With DFT (r2SCAN), we obtain for Y9Mg17 in Cmmm a unit cell volume (Z = 2) of 1337 Å³.

With DFT-PBEsol, we obtain for orthorhombic PdAuBi$_{8}$ in C222 a unit-cell volume of 565.4 Å³, a number of atoms in the cell of 20 and a volume per atom of 28.27 Å³.

Calculations on hexagonal Mg$_{2}$CdO$_{3}$ in P$\bar{6}$m2 with SCAN+rVV10 yield a unit-cell volume of 152.3 Å³, a number of formula units Z of 2 and a volume per atom of 12.69 Å³.

Calculations on rhombohedral aluminium monotelluride in R$\bar{3}$m with vdW-DF2 yield a volume of the conventional unit cell (hexagonal axes) of 416.7 Å³, a number of atoms in the cell of 12 and a volume per atom of 34.73 Å³.

With DFT-PBE, we obtain for cubic La$_{4}$SbP$_{3}$ in Pm$\bar{3}$m a volume of the unit cell of 237.2 Å³ and a number of formula units Z of 1.

With DFT-PBE, we obtain for tetragonal V$_{5}$GaC$_{2}$ in I4/mcm a unit cell volume (Z = 4) of 356.2 Å³.

With DFT (r2SCAN), we obtain for tetragonal ZnInGa$_{3}$ in I4mm a unit cell volume of 194.3 Å³, a number of formula units Z of 2 and a volume per atom of 19.43 Å³.

Calculations on monoclinic CoAuCu$_{4}$Sn$_{6}$ in C2/m with DFT-PBEsol yield a cell volume V (Z = 2) of 445.1 Å³.